Crystal & Symmetry & Functional & Result \\
\hline
TaVNiIr & Pmmm & DFT (r2SCAN) & average Ta Bader charge 1.13 e; average V Bader charge 0.97 e; average Ni Bader charge -0.53 e; average Ir Bader charge -1.57 e \\
Au$_2$CaSb & Pmmm, no. 47 & DFT (r2SCAN) & average Ca Bader charge 1.44 e; average Au Bader charge -0.64 e; average Sb Bader charge -0.16 e \\
ReRb$_3$O$_5$ & P3$_1$21, no. 152 & DFT (r2SCAN) & average Rb Bader charge 0.87 e; average Re Bader charge 2.98 e; average O Bader charge -1.12 e \\
Cr$_2$Mn$_3$Te$_8$ & P$\bar{3}$m1, no. 164 & r²SCAN+rVV10 & average Mn Bader charge 0.92 e; average Cr Bader charge 0.94 e; average Te Bader charge -0.58 e \\
BiGa & C2/m, no. 12 & r²SCAN+rVV10 & average Ga Bader charge 0.03 e; average Bi Bader charge -0.03 e \\
La5Si2 & C2/c & DFT (r2SCAN) & average La Bader charge 0.80 e; average Si Bader charge -2.01 e \\
Sn$_{12}$Pt$_4$Y & Im$\bar{3}$, no. 204 & DFT (r2SCAN) & average Y Bader charge 1.64 e; average Pt Bader charge -1.27 e; average Sn Bader charge 0.29 e \\
Ir$_2$TiSr$_6$O$_{12}$ & C2/m, no. 12 & DFT (r2SCAN) & average Sr Bader charge 1.60 e; average Ti Bader charge 2.29 e; average Ir Bader charge 1.77 e; average O Bader charge -1.28 e \\
Sr7Al4Si9 & Fmm2 & DFT (r2SCAN) & average Sr Bader charge 1.35 e; average Al Bader charge 1.32 e; average Si Bader charge -1.64 e \\
Sr2PdZn3Ga4 & P-4m2 & DFT (r2SCAN) & average Sr Bader charge 1.38 e; average Pd Bader charge -0.84 e; average Zn Bader charge -0.29 e; average Ga Bader charge -0.26 e \\
PbK$_2$I$_4$ & Cmmm, no. 65 & r²SCAN+rVV10 & average K Bader charge 0.83 e; average Pb Bader charge 1.02 e; average I Bader charge -0.67 e \\
Au$_5$Ba & R32, no. 155 & DFT (r2SCAN) & average Ba Bader charge 1.38 e; average Au Bader charge -0.28 e \\